Calculated properties

Within GGA-PBEsol, Rb4CuAgP2 (rubidium copper silver phosphide) in C2/m (ordering with C2/m symmetry, 33% of pairs unlike) is found to have an energy per atom referenced to the C2/m-ordered phase with 100% unlike pairs of 1.128 meV per atom.